BaCu2F8 [I-4]; DFT (r2SCAN); r2SCAN Eg w/o SOC: 1.94 eV
CaVF5 [C2/c, monoclinic]; DFT (r2SCAN); E_f: -3.7 eV per atom
tetragonal hafnium oxide, point defect Hf_i; hybrid DFT (HSE06) (remark: further charges may be stable); full width at half maximum of the emission band at 300 K for hole capture at charge +3: 0.60 eV
cubic PdSb2(100) deposited on monoclinic ZrO2(11-1); r2SCAN+rVV10; shortest distance across the interface: 2.07 Å; interface dipole: 0.21 eV
Mg2VN3 [Cmc2_1, orthorhombic], point defect Dy_Mg; r2SCAN with HSE06 band edges (remark: further charges may be stable); full width at half maximum of the emission band at 300 K for hole capture at charge 0: 0.47 eV
VMn2Ni9 [P4/mmm, tetragonal]; DFT (r2SCAN); atomic volume: 11 Å³ per atom
HfNbSi2 [Pmc2_1, orthorhombic]; DFT (r2SCAN) (remark: metallic, and in good metals electrons carry most of the heat); B/G: 1.73; vl: 6.09 km s⁻¹; transverse wave speed cT: 3.47 km s⁻¹; vm: 3.86 km s⁻¹; Debye temperature θD: 455 K; minimum lattice thermal conductivity: 1.1 W/mK
Ag(XeF2)2(PF6) [I4/mcm, tetragonal]; r2SCAN+rVV10; F_vib(50 K): 54 meV/atom; F_vib(100 K): 49 meV/atom; F_vib(200 K): 31 meV/atom; F_vib(298 K): 4 meV/atom; F_vib(600 K): -116 meV/atom; F_vib(1000 K): -330 meV/atom
amorphous Mo77Co23 (at.%); DFT (r2SCAN) (remark: a learned potential made the glass; some cells are partly ordered); cv (harmonic, 500 K): 0.279 J g⁻¹ K⁻¹; cv (harmonic, 600 K): 0.281 J g⁻¹ K⁻¹
Nb2Ga4C5 [R-3m, rhombohedral]; DFT (r2SCAN); rigidity modulus: 128 GPa; tensile modulus: 312 GPa
Mg8Hg3ReTe12 [P1]; r2SCAN+rVV10; atomic volume: 34 Å³ per atom
LaZnSn [P6_3/mmc, hexagonal]; DFT (r2SCAN); atomic volume: 26 Å³ per atom
Pd(SO4)2 [C2/m, monoclinic]; r2SCAN+SOC (remark: The undoped crystal's own electrons and holes change the coefficient by 10 μV/K or more up to 10¹⁸ per cm³ at 900 K, and the second set's often at heavier doping and lower temperature too. Those values hang on the gap, and on giving electrons and holes the same relaxation time. r2SCAN usually makes a gap too narrow. HSE06 gives these bands a gap of 2.83 eV; The holes are so heavy that they may hop rather than move in bands, which the calculation assumes); thermoelectric power of the undoped crystal along its lowest-resistivity direction at 900 K: 211 μV K⁻¹; Seebeck coefficient S of the undoped material at 900 K along the axis of second-highest conductivity: -786 μV K⁻¹; thermopower S at 900 K (undoped, direction of third-highest electrical conductivity): -722 μV K⁻¹
ordered ZnTe0.2Se0.8 [I-4, tetragonal], temperature: 300; r2SCAN+rVV10; highest principal lattice thermal conductivity (LTC) at 300 K from an r2SCAN phonon BTE calculation: 13.27 W/mK; isotopically pure average lattice thermal conductivity at 300 K (r2SCAN, BTE): 13.67 W/mK; relative weight of four-phonon processes in the scattering of heat-conducting phonons at 300 K from r2SCAN with van der Waals interactions: 14.2 %; phonon MFP at 50% of cumulative κL at 300 K from the Boltzmann transport equation with r2SCAN: 165.4 nm; BTE-calculated LTC along the a axis at 300 K using r2SCAN: 13.27 W/mK; lattice thermal conductivity along the b axis at 300 K (BTE, r2SCAN): 13.27 W/mK
BaSr8Au4 [C2/m, monoclinic]; DFT (r2SCAN); per-atom electron population of the occupied Ba(5p) states: 6.0; occupied Ba 5p band center relative to the Fermi level: -15.03 eV; per-atom electron population of the occupied Au(5d) states: 9.9; occupied Au 5d band center relative to the Fermi level: -4.92 eV
NdP5 [P2_1/m, monoclinic], (0 1 0) surface, outermost layer NdP, subsurface P, from the bulk band edges; hybrid DFT (HSE06) (remark: 4f levels left out); conduction band minimum below the vacuum level: 3.9 eV
Ra2NbMoO6 [Fm-3m, cubic]; r2SCAN+U; main component Vzz of the EFG tensor at Mo: -0.104 ×10²¹ V/m²; ηQ(Mo): 0.00; magnitude of the Mo quadrupole coupling constant: 0.055 MHz; highest NQR transition frequency for Mo: 0.017 MHz; main component Vzz of the EFG tensor at O: 3.81 ×10²¹ V/m²; ηQ(O): 0.06
C10H15N3O8 [P1]; HSE06+D3 (remark: doubtful); electron effective mass m*: 5.81 m₀
Mn7Si3O14 [P2_1, monoclinic]; r2SCAN+U; rigidity modulus: 51 GPa; tensile modulus: 134 GPa
PbAs2O6 [P-31m, trigonal], point defect As_i, at the defect's most favorable μ limit; r2SCAN with HSE06 band edges; formation energy ΔEf with the Fermi level at the center of the bandgap: 4.51 eV
CuPuZrS4 [Imma, orthorhombic]; DFT (r2SCAN); Pu-site μ_spin magnitude (incl. SOC): 4.38 μ_B; total spin magnetic moment with spin-orbit coupling: 4.81 μB per formula unit
Cu2InBTe2Se2 [P1, triclinic]; HISS; atomic volume: 23 Å³ per atom
UO2(H3PO2)(H2PO2)2 [P2_12_12_1, orthorhombic]; DFT (r2SCAN); B/G: 1.50; vl: 3.00 km s⁻¹; transverse wave speed cT: 1.78 km s⁻¹; vm: 1.97 km s⁻¹; Debye temperature θD: 257 K; minimum lattice thermal conductivity: 0.70 W/mK
Co2NiAl4 [R-3m, rhombohedral]; hybrid DFT (HSE06); calculated Eg: 0.0 eV